DFT results

* YScRuIr [F-43m]: r²SCAN cell volume per atom 18.0 Å3/atom
* La2PtZn3Ge4 [P-4m2]: r²SCAN unscreened free-electron (Drude) plasma energy 3.95 eV, minimum Drude plasma frequency over polarization directions 2.06 eV, lowest plasmon excitation energy 14.37 eV, plasmonic figure of merit −ε′/ε″ at 633 nm 0.17, opaque-surface solar absorptance α$_{sol}$ 39 %, visible light transmission (VLT) through a 10 nm film 20 %
* Au$_2$SbSe [R-3m]: r²SCAN Au 5d electron count per atom (filled states) 9.6, occupied Au 5d band centre relative to E$_F$ -4.52 eV, Sb 5s electron count per atom (filled states) 1.8, occupied Sb 5s band centre relative to E$_F$ -9.46 eV, Sb 5p electron count per atom (filled states) 3.2, occupied Sb 5p band centre relative to E$_F$ -3.83 eV
* Li$_4$Lu$_2$O$_5$ [Cmmm]: r²SCAN with spin–orbit coupling hole-band spin splitting 0.00 meV, valence-band spin-splitting strength α$_v$ 0.00 eV Å, spin splitting Δ$_{CB}$ 0.00 meV, conduction-band spin-splitting coefficient α 0.00 eV Å
* Ba2LaBiO6 [R-3]: GGA-PBEsol ρ$_{calc}$ 7.122 g cm⁻³, mean distance to the closest neighbouring atom 2.253 angstrom, lattice parameter a 6.233 angstrom, c 14.94 angstrom, avg. NN distance at the La site (6 neighbors) 2.346 angstrom
* Sc$_6$SnSe$_3$S$_2$ [C2/m]: r²SCAN Se 4p electron count per atom (filled states) 4.8, occupied Se 4p band centre relative to E$_F$ -4.83 eV, S 3p electron count per atom (filled states) 4.7, occupied S 3p band centre relative to E$_F$ -5.68 eV
* Ag$_2$BeSiSe$_4$ [I-4]: GW (G0W0@r²SCAN) calculated smallest direct band-gap energy E$_g$,dir 2.66 eV, quasiparticle residue at the top of the valence band 0.78, quasiparticle residue at the bottom of the conduction band 0.80, calculated energy gap including spin-orbit interaction 2.62 eV, calculated direct band gap with SOC 2.62 eV
* Ca$_2$Fe$_2$N$_3$ [C2/m], -2.4% uniaxial strain along [010], other dimensions held: PBEsol+DMFT calculated band gap E$_g$ 0.00 eV